Formula; Symmetry; Functional; Bulk modulus [GPa]
Mg5Zr; P4/mmm; r2SCAN; 48